At the DFT-HSE06 level, K2NaUTe4 (P2/m) shows a theoretical bandgap of 1.0 eV.
At the r2SCAN with spin–orbit coupling level, p-type carriers in BaWO4 (Cmcm) shows a Seebeck coefficient S at T = 900 K and doping concentration 1e+18 cm⁻³ of 883 μV K⁻¹, a Seebeck coefficient S at T = 900 K and doping concentration 1e+19 cm⁻³ of 684 μV K⁻¹, a Seebeck coefficient S at T = 900 K and doping concentration 1e+20 cm⁻³ of 486 μV K⁻¹ and a Seebeck coefficient S at T = 900 K and doping concentration 1e+21 cm⁻³ of 288 μV K⁻¹.
According to r2SCAN+rVV10, Na6ZnBr8 (Fm-3m) has a main component Vzz of the EFG tensor at Na of 0.23 ×10²¹ V/m², a η of the EFG at Na of 0.61, an absolute value of eQV_zz/h at the sodium nucleus of 0.577 MHz, a highest nuclear quadrupole resonance frequency of sodium of 0.306 MHz and a main component Vzz of the EFG tensor at Zn of 0.00 ×10²¹ V/m².
According to DFT-r2SCAN, V2ZnC (P63/mmc) (remark: metallic, and in good metals electrons carry most of the heat) has an electronic thermal conductivity from the Wiedemann–Franz law at room temperature of 13 W/(m·K), a B/G ratio of 1.60, a longitudinal wave speed cL of 7.14 km/s, a sound velocity vT (shear mode) of 4.17 km/s, a Debye velocity of 4.63 km/s, a ΘD of 605 K and a minimum lattice thermal conductivity of 1.7 W/(m·K).
According to DFT-r2SCAN, Pd2SnSb (P-6m2) has a main component Vzz of the EFG tensor at Sb of 1.34 ×10²¹ V/m², a η of the EFG at Sb of 0.00, an absolute value of eQV_zz/h at the antimony nucleus of 17.7 MHz and a highest nuclear quadrupole resonance frequency of antimony of 5.30 MHz.
At the DFT-HSE06 level, arsenic on the indium site (As_In) in ordered In0.25Al0.75As (P-43m) shows a full width at half maximum of the emission band at room temperature for hole capture at charge 0 of 0.22 eV.
According to r2SCAN with HSE06 band edges, a film of Y2Au on diamond(110) (remark: this method failed its lab check) has a Schottky barrier to the conduction band of 4.11 eV and a Schottky barrier to the valence band of 1.19 eV.
At the DFT-r2SCAN level, Hf2Pd4Cu3 (C2/m) shows a mean Bader effective charge QB of Hf of 1.76 e, a mean Bader effective charge QB of Pd of -0.74 e and a mean Bader effective charge QB of Cu of -0.19 e.
At the r2SCAN shifted to the HSE06 gap level, slawsonite (SrAl2Si2O8) shows a n∞ of 1.56, an ε∞ of 2.44, a refractive index at 589 nm of 1.57, a birefringence Δn at long wavelengths of 0.007, a birefringence (λ = 589 nm) of 0.007 and an Abbe number of 77. When SrAl2Si2O8 (phase not stated) is measured, the refractive index is 1.586 (at 589 nm, greatest principal value).
According to DFT-r2SCAN, YHfAu6 (Pmm2) has a N(EF) of 0.33 per eV per atom.
According to MACE-MPA-0 (machine-learned potential), MgSc2HfO6 (R3) has a C44 of 78.59 GPa, a νH of 0.282, a vL (polycrystal) of 6.887 km/s, a polycrystalline transverse sound velocity of 3.795 km/s and a Debye characteristic temperature from elastic data of 552.0 K.
According to r2SCAN with spin–orbit coupling, BiSb3Te6 (Cm) (remark: The undoped crystal's own electrons and holes change the coefficient by 10 μV/K or more up to 10¹⁸ per cm³ at 300 K, up to 10¹⁹ at 600 K and up to 10²⁰ at 900 K, and the second set's often at heavier doping and lower temperature too. Those values hang on the gap, and on giving electrons and holes the same relaxation time. r2SCAN usually makes a gap too narrow. HSE06 gives these bands a gap of 0.12 eV) has an undoped electrical conductivity normalised by relaxation time τ (third principal axis, 300 K) of 0.15 ×10¹⁸ per Ω m s, an undoped electrical conductivity normalised by relaxation time τ (third principal axis, 600 K) of 1.2 ×10¹⁸ per Ω m s and an undoped electrical conductivity normalised by relaxation time τ (third principal axis, 900 K) of 3.0 ×10¹⁸ per Ω m s.